Calculated properties

Within GGA-PBEsol, ZnSiAsP (I212121) is found to have a volume of the unit cell of 320.0 Å³ and a number of formula units Z of 4.
Hg₄SeTe₂S (P1) was studied in GGA-PBEsol, where its volume of the unit cell equals 246.4 Å³ and its number of atoms in the cell equals 8.
Within r²SCAN, Zn₇Ga₄Al (P3̄m1) is found to have a volume of the unit cell (Z = 1) of 186.1 Å³.
TiMoCo₆ (Fm3̄m) was studied in PET-OMat-S (machine-learned potential), where its volume of the unit cell equals 365.5 Å³ and its number of formula units Z equals 4.
Within r²SCAN, Ho₂GeO₅ (P2₁/c) is found to have a volume of the unit cell (32 atoms) of 423.0 Å³ and a volume per atom of 13.22 Å³.
Within r²SCAN, RbAgF₃ (I4/mcm) is found to have a volume of the unit cell (Z = 4) of 330.8 Å³ and a volume per atom of 16.54 Å³.
LaIrPtSi (Cmcm) was studied in r²SCAN, where its volume of the unit cell (16 atoms) equals 311.0 Å³.
Within r²SCAN, cubic perovskite KZnF₃ is found to have a volume of the unit cell (Z = 1) of 66.44 Å³ and a volume per atom of 13.29 Å³.
Within GGA-PBEsol, Rb₂Na₂Pb₄SbAs₃ (Cm) is found to have a volume of the unit cell of 776.6 Å³, a number of formula units Z of 2 and a volume per atom of 32.36 Å³.
Zn2SeTe (P3m1) was studied in Stillinger-Weber (force field), where its volume of the unit cell equals 102.6 Å³ and its number of formula units Z equals 1.
K₂CdO₂ (I4/mmm) was studied in r²SCAN+rVV10, where its volume of the unit cell equals 207.7 Å³, its number of formula units Z equals 2 and its volume per atom equals 20.77 Å³.
RuGaO₃ (R3̄) was studied in SevenNet-0 (machine-learned potential), where its volume of the unit cell (hexagonal axes) equals 312.8 Å³, its number of atoms in the cell equals 30 and its volume per atom equals 10.43 Å³.